Formula	Space group	System	Theory	Remark	Result
BiAl₂Sb	I4̄2d	Biᵢ	HSE06	further charges may be stable	transition level ε(3+/1+) measured from the VBM 0.23 eV; transition level ε(3+/1+) measured down from the CBM 1.04 eV; transition level ε(1+/0) measured from the VBM 0.55 eV; transition level ε(1+/0) measured down from the CBM 0.72 eV; transition level ε(0/1-) measured from the VBM 0.78 eV; transition level ε(0/1-) measured down from the CBM 0.48 eV
Hf5Cd4Al	P4/mmm	+0.5% biaxial strain in the (001) plane	HSE06	-	theoretical energy gap 0.00 eV
Ba2B10O17	P-1	-	PBEsol	it relaxed far from the starting structure	theoretical E_g^dir 5.77 eV
rock-salt RaSe	Fm3̄m	-	r2SCAN+rVV10	-	cell volume per atom 39.4 Å³ per atom
Ta₂As	Pnnm	-	r²SCAN	-	elastic stiffness constant C11 348 GPa; elastic stiffness constant C12 131 GPa; elastic stiffness constant C13 141 GPa; elastic stiffness constant C22 344 GPa; elastic stiffness constant C23 173 GPa; elastic stiffness constant C33 303 GPa
amorphous Si22In17Te61	-	-	r2SCAN+rVV10	a learned potential made the glass	isochoric specific heat capacity from harmonic phonons at 500 K 0.236 J/(g K); isochoric specific heat capacity from harmonic phonons at 600 K 0.237 J/(g K)
W₃Ta	P4/mmm	-	r²SCAN	-	ω_p 6.7 eV; r.m.s. band velocity at the Fermi level 0.92 ×10⁶ m/s; total DOS at the Fermi level (both spins) 0.32 per eV per atom; electron-phonon coupling parameter λ_ep 0.16; electron-phonon coupling parameter for transport 0.16; phonon energy at which the cumulative transport electron-phonon coupling reaches half its total 20 meV
MoLiBr₆	C2/m	-	r2SCAN+U+rVV10	-	hull distance 126 meV per atom; calculated density 4.39 g cm⁻³
Fe₂YbO₄	C2/m	-	r2SCAN+U	-	plasma frequency 1.49 eV; √⟨v_F²⟩ 1.11 ×10⁵ m/s; λ × ρ_0 40.1 ×10⁻¹⁶ Ω m²; lowest plasma frequency ω_p 0.19 eV; ħω_p (max) 2.54 eV; electrical resistivity times electron mean free path (ρ·λ) for transport along the best axis 15.5 ×10⁻¹⁶ Ω m²
Sm₂OS₂	P2₁/c	at 600 K	r²SCAN	-	median phonon mean free path for heat conduction 18 nm; median phonon group velocity (heat-carrying modes) 2.3 km/s; median relaxation time τ of the heat carriers 7.2 ps
PuScNa₂S₄	P2/m	-	r²SCAN	-	effective mass of electrons 9.00 m0
Al₂MnTe₄	I4̄	-	r2SCAN+rVV10	-	elastic stiffness constant C16 0.9 GPa